Simulation summary

r²SCAN+SOC predicts that electrons in MgZn7O8 (space group Cm) has a Seebeck coefficient at 900 K (doping 1e+18 per cm³) of -451 μV/K, a Seebeck coefficient at 900 K (doping 1e+19 per cm³) of -258 μV/K and a Seebeck coefficient at 900 K (doping 1e+20 per cm³) of -100 μV/K.
HSE06+SOC gives electrons in Na2BeB2O5 (space group C2/c) a Seebeck coefficient at 900 K (doping 1e+18 per cm³) of -563 μV/K, a Seebeck coefficient at 900 K (doping 1e+19 per cm³) of -366 μV/K and a Seebeck coefficient at 900 K (doping 1e+20 per cm³) of -179 μV/K.
r²SCAN+SOC predicts that electrons in Sr6P3N (space group R-3) has a Seebeck coefficient at 900 K (doping 1e+18 per cm³) of -472 μV/K, a Seebeck coefficient at 900 K (doping 1e+19 per cm³) of -279 μV/K and a Seebeck coefficient at 900 K (doping 1e+20 per cm³) of -113 μV/K.
r²SCAN+SOC predicts that electrons in Ca3SiN3F (space group C2/c) has a Seebeck coefficient at 900 K (doping 1e+18 per cm³) of -571 μV/K, a Seebeck coefficient at 900 K (doping 1e+19 per cm³) of -375 μV/K, a Seebeck coefficient at 900 K (doping 1e+20 per cm³) of -196 μV/K and a Seebeck coefficient at 900 K (doping 1e+21 per cm³) of -94 μV/K.
HSE06+SOC predicts that holes in SrTa4O11 (space group P6322) has a Seebeck coefficient at 900 K (doping 1e+18 per cm³) of 789 μV/K, a Seebeck coefficient at 900 K (doping 1e+19 per cm³) of 591 μV/K, a Seebeck coefficient at 900 K (doping 1e+20 per cm³) of 394 μV/K and a Seebeck coefficient at 900 K (doping 1e+21 per cm³) of 210 μV/K.
r²SCAN+SOC predicts that holes in Ruddlesden–Popper Ba3Sn2O7 has a Seebeck coefficient at 900 K (doping 1e+18 per cm³) of 860 μV/K, a Seebeck coefficient at 900 K (doping 1e+19 per cm³) of 662 μV/K, a Seebeck coefficient at 900 K (doping 1e+20 per cm³) of 464 μV/K and a Seebeck coefficient at 900 K (doping 1e+21 per cm³) of 267 μV/K.
DFT-HSE06 predicts that electrons in TbCuPb (space group P63mc) has a Seebeck coefficient at 900 K (doping 1e+18 per cm³) of -26 μV/K, a Seebeck coefficient at 900 K (doping 1e+19 per cm³) of -26 μV/K, a Seebeck coefficient at 900 K (doping 1e+20 per cm³) of -28 μV/K and a Seebeck coefficient at 900 K (doping 1e+21 per cm³) of -32 μV/K.
HSE06+SOC predicts that electrons in Li3AsO4 (space group Pmn21) has a Seebeck coefficient at 900 K (doping 1e+18 per cm³) of -566 μV/K, a Seebeck coefficient at 900 K (doping 1e+19 per cm³) of -369 μV/K and a Seebeck coefficient at 900 K (doping 1e+20 per cm³) of -183 μV/K.
r²SCAN+SOC gives electrons in Li2O2 (space group P-6m2) a Seebeck coefficient at 900 K (doping 1e+18 per cm³) of -731 μV/K, a Seebeck coefficient at 900 K (doping 1e+19 per cm³) of -533 μV/K, a Seebeck coefficient at 900 K (doping 1e+20 per cm³) of -338 μV/K and a Seebeck coefficient at 900 K (doping 1e+21 per cm³) of -168 μV/K.
HSE06+SOC gives holes in Rb2KBiF6 (space group Fm-3m) a Seebeck coefficient at 900 K (doping 1e+18 per cm³) of 786 μV/K, a Seebeck coefficient at 900 K (doping 1e+19 per cm³) of 588 μV/K, a Seebeck coefficient at 900 K (doping 1e+20 per cm³) of 389 μV/K and a Seebeck coefficient at 900 K (doping 1e+21 per cm³) of 185 μV/K.
HSE06+SOC gives electrons in TiFeRhAl (space group F-43m) a Seebeck coefficient at 900 K (doping 1e+18 per cm³) of -745 μV/K, a Seebeck coefficient at 900 K (doping 1e+19 per cm³) of -630 μV/K, a Seebeck coefficient at 900 K (doping 1e+20 per cm³) of -433 μV/K and a Seebeck coefficient at 900 K (doping 1e+21 per cm³) of -239 μV/K.
r²SCAN+SOC predicts that holes in LaIrSi-type BaPtAs (remark: The undoped crystal's own electrons and holes change the coefficient by 10 μV/K or more up to 10²¹ per cm³ at 300 K, up to 10²¹ at 600 K and up to 10²¹ at 900 K, and the second set's often at heavier doping and lower temperature too. Those values, of which some even have their sign reversed, hang on the overlap, and on giving electrons and holes the same relaxation time. r2SCAN can close a real gap. HSE06 gives these bands no gap) has a Seebeck coefficient at 900 K (doping 1e+18 per cm³) of -8 μV/K, a Seebeck coefficient at 900 K (doping 1e+19 per cm³) of -8 μV/K, a Seebeck coefficient at 900 K (doping 1e+20 per cm³) of -5 μV/K and a Seebeck coefficient at 900 K (doping 1e+21 per cm³) of 9 μV/K.